- Ba3ScInN4 (P-1): r2SCAN meta-GGA ΔE_f -0.89 eV atom⁻¹